DFT results

According to r2SCAN, elpasolite K₂NaLuF₆ has an occupation n_3p per K atom of 6.0, a VBM-referenced center of mass of the occupied K 3p partial DOS of -11.12 eV, an occupation n_5d per Lu atom of 1.1, a VBM-referenced center of mass of the occupied Lu 5d partial DOS of -2.68 eV, an occupation n_4f per Lu atom of 14 and a VBM-referenced center of mass of the occupied Lu 4f partial DOS of -0.26 eV.

At the r2SCAN+rVV10 level, Rb₂SnTe₂S (space group P1̄) shows an average Bader charge of Rb of 0.81 e, an average Bader charge of Sn of 1.12 e, an average Bader charge of Te of -0.86 e and an average Bader charge of S of -1.01 e.

At the r2SCAN+rVV10 level, Be₄(P₂S₆)₃ (space group C2/m) shows a mean atomic volume of 20.6 A^3/atom.

At the r2SCAN level, a (101̄1) slab of gold niobium vanadium sulfide (Au₂NbVS₄) (space group P6̄m2) (S termination above Nb) shows an electron work function of 4.27 eV.

According to r2SCAN+rVV10, NaRe₂O₂Cl₆ (space group Immm) has a real relative permittivity (n² − k²) at 633 nm of 3.5 and an optical dielectric constant (imaginary part, 633 nm) of 0.33.

At the r2SCAN shifted to the HSE06 gap level, cubic Rb₂GeF₆ shows an energy at which direct absorption first reaches 10 per micrometre of 9.57 eV, an α_dir(589 nm) of 0.00 per μm and an ideal solar cell efficiency η (thickness L = 0.5 μm, direct absorption) of 0.0 %.

At the Boltzmann equation in r2SCAN level, magnesium zinc sulfide (MgZn₂S₃) (space group Cmc2₁) shows a proportion of κL due to wave-like phonon tunnelling at 300 K (Boltzmann equation, r2SCAN) of 0.90 %, an anisotropy factor κ_lat(max)/κ_lat(min) at T = 300 K from the BTE with the r2SCAN meta-GGA of 1.16, a smallest principal value of the lattice thermal conductivity tensor at 300 K from the Boltzmann transport equation with r²SCAN of 14.48 W m-1 K-1, a mean relative spectral width of the phonon modes at 300 K from Boltzmann transport theory at the r²SCAN level of 1.33 % and a mean κ_lat at T = 300 K obtained by solving the phonon Boltzmann equation with r2SCAN force constants of 15.59 W m-1 K-1.

At the r2SCAN+rVV10 level, KAmSe2 (space group R-3m) shows a saturation magnetic polarisation Js of 0.58 T and a spin polarization P at the Fermi energy of 100 %.

According to r2SCAN, CuAu-I ordered In₀.₅Ga₀.₅As (space group P4̄m2) has a calculated density of 5.44 g cm⁻³, a formation energy ΔEcp relative to the most competing phases of 24 meV atom⁻¹ and a crystal binding energy relative to isolated atoms of 3.14 eV per atom.

At the r2SCAN+rVV10 level, C₁₀H₁₁NOS (space group P1̄) shows a density of states effective mass for electrons of 4.2 m_e, an electron effective density of states (Nc) at 300 K of 2.2e+20 cm⁻³, an energy separation between the two lowest conduction bands of 0.17 eV, a hole effective mass mh* of 7.1 m_e, a DOS effective mass m*_DOS (holes) of 7.8 m_e and an effective density of states at the valence band edge at 300 K of 5.5e+20 cm⁻³.

According to HISS, Cd₂Si₂As₃N (space group C2) has an average electron effective mass of 0.17 m_e.

According to r2SCAN, NbMn₃Ir₅ intermetallic (space group R3) has a spin rotation per unit length along the spiral propagation direction of 162 ° per nm, a pitch length of the magnetic spiral of 22 Å and an angle away from parallel or antiparallel alignment for the spiral's nearest rotating spins of 60 °.

According to r2SCAN, ordered Cd₀.₅Zn₀.₅SiP₂ (space group I4̄) has a maximum Pockels coefficient r_max of 3.31 pm/V, a maximum n³r of 99.0 pm/V and a max. EO figure of merit n³r/εr (εr parallel to the field) of 8.42 pm/V.

According to PBEsol, Al3GaInN5 (space group Imm2) (on the lattice of Sc3GaInN5) has a lowest zone-center optical phonon frequency (negative if imaginary) of -219.9 cm⁻¹, a direction-averaged optical dielectric constant of 8.168 and a static refractive index n(0) averaged over directions of 2.858.

According to PBEsol, alpha-cristobalite GeO₂ (space group P4₁2₁2) has an average electron effective mass of 0.45 m_e.

According to r2SCAN, ScRh₃Sn₂ intermetallic (space group P3̄m1) has an average volume of scandium atoms by Bader partitioning of 10.2 Å³, an average volume of rhodium atoms by Bader partitioning of 18.8 Å³ and an average volume of tin atoms by Bader partitioning of 16.9 Å³.

At the PET-OMat-S (machine-learned potential) level, a (101̄0) slab of AuPd₂InSn₂ intermetallic (space group P3̄m1) (4.0 Å thin film) shows a surface energy per unit area of 0.54 J m⁻².

At the r2SCAN level, bismuth arsenide (BiAs) (space group Pnma) shows a bulk modulus B of 26 GPa.

According to r2SCAN+U, tantalum vanadium oxide (TaVO₄) (space group C2/m) has a bulk modulus B of 189 GPa.

According to r2SCAN+rVV10, C₉H₁₈N₂O₂ (space group P1̄) has an E(VB) − E(VB−1) of 0.04 eV.

According to PET-OMAD-S (machine-learned potential), NbPd₂Al intermetallic (space group P6₃/mmc) has a shear modulus (VRH average) of 65.64 GPa, a Hill Young's modulus EH of 174.9 GPa, a C11 of 259.6 GPa, a C12 of 138.1 GPa, a C13 of 110.3 GPa and a C33 of 334.0 GPa.

According to r2SCAN, LaMgZn₁₀ intermetallic (space group Pmmm) has a small-sphere absorption in water over the 400–700 nm range of 11 μm²/μm³ and a small-sphere absorption in water over the 700–1350 nm range of 3.6 μm²/μm³.

According to SevenNet-0 (machine-learned potential), ordered Cd₀.₂₅Zn₀.₇₅Se₀.₇₅Te₀.₂₅ (space group P3m1) has a mean atomic volume of 26.5 A^3/atom.

According to r2SCAN, amorphous Hf58Al36Zr6 oxide (remark: a learned potential made the glass) has a static dielectric constant ε0 of 16.0.

According to revTPSS, chromium rhenium nitride (CrRe₄N₃) (space group P6̄m2) has a net spin moment of 0.00 μB per atom.

According to r2SCAN+rVV10, praseodymium terbium ytterbium sulfide (PrTbYb₂S₆) (space group P2₁/m) (for T = 300 K) has a lattice thermal conductivity along the a axis of 3.4 W m-1 K-1, a phonon thermal conductivity along b of 5.7 W m-1 K-1 and a c-axis phonon thermal conductivity kph of 4.1 W m-1 K-1.

According to r2SCAN + SOC, Rb₂TcBrCl₅ (space group I4mm) has an anisotropy constant K of -0.26 MJ/m³ and a magneto-crystalline anisotropy energy E_MCA of -0.41 meV per magnetic atom.

According to r2SCAN+rVV10, barium nickel bismuth arsenide (BaNiBiAs) (space group P4/nmm) has a nearest-neighbour bond length d(Ni–As) of 2.40 Å, a minimum Bi–Bi interatomic distance of 3.07 Å and a nearest-neighbour bond length d(Ba–Ni) of 3.41 Å.

At the LDA level, neutral Br_Cl in InClBr₂ (space group C2) (32-site supercell, all Δμ = 0 relative to the elemental phases) shows a ΔEf of 0.18 eV.

According to r2SCAN, a (211) slab of calcium copper titanium oxide (CaCu₃Ti₄O₁₂) (space group Im3̄) has a surface energy per unit area of 1.42 J m⁻².

According to PBEsol, zirconium osmium platinum antimonide (Zr₂OsPtSb₂) (space group P4̄m2) has a calculated density of 10.69 g cm⁻³ and a formation energy ΔEcp relative to the most competing phases of -77 meV atom⁻¹.

At the r2SCAN level, Ti₆Co₅ intermetallic (space group Cmmm) shows a saturation magnetic polarisation Js of 0.18 T and a spin polarization P at the Fermi energy of 44 %.